First-principles data

Task: estimate the r2SCAN meta-GGA result for CdPdF6 (R-3).
Answer: F2 release energy 3.03 eV per molecule and first-step weight loss due to F2 release 5.7 %